DFT results

formula	symmetry	theory	electron density of states mass [m_e]	effective density of conduction states at 300 K [per cm³]	distance to the next conduction band [eV]	hole mass [m_e]	hole density of states mass [m_e]	effective density of valence states at 300 K [per cm³]
C15H10N2S	P-1	r2SCAN+rVV10	2.8	1.2e+20	0.08	14	7.4	5e+20